Computed values

Within r2SCAN shifted to the HSE06 gap, orthorhombic Na(ClO2)F2 in Cmcm is found to have a static refractive index n(0) of 1.61, a high-frequency dielectric constant of 2.60, a RI at 589 nm of 1.65, a static electronic birefringence of 0.318, a Δn(589 nm) of 0.367 and an Abbe no. of 24. rhombohedral La3YSe6 in R-3 was studied in r2SCAN+rVV10 shifted to the HSE06 gap, where its static refractive index n(0) equals 2.43, its high-frequency dielectric constant equals 5.89, its RI at 589 nm equals 2.60, its static electronic birefringence equals 0.044, its Δn(589 nm) equals 0.050 and its Abbe no. equals 11. CsMnRhCl6 in P312 was studied in r2SCAN+U+rVV10 shifted to the HSE06 gap, where its static refractive index n(0) equals 1.81, its high-frequency dielectric constant equals 3.27, its RI at 589 nm equals 1.86, its static electronic birefringence equals 0.025, its Δn(589 nm) equals 0.036 and its Abbe no. equals 19. triclinic C13H10Cl2N2PtS in P-1 was studied in r2SCAN+rVV10 shifted to the HSE06 gap, where its static refractive index n(0) equals 2.11, its high-frequency dielectric constant equals 4.46, its RI at 589 nm equals 2.41, its static electronic birefringence equals 0.799, its Δn(589 nm) equals 1.285 and its photon energy at which the direct absorption coefficient reaches 1 μm⁻¹ equals 2.31 eV.